Formula; Space group; System; Theory; WF [eV]
Ti5Si3B; P63/mcm; (0001) surface, ending in Ti3Si3 over Ti2B; r2SCAN meta-GGA; 4.36